Calculated properties

cubic BaNbO3; DFT-r2SCAN; surface energy of the most stable facet and termination: 0.72 J m⁻²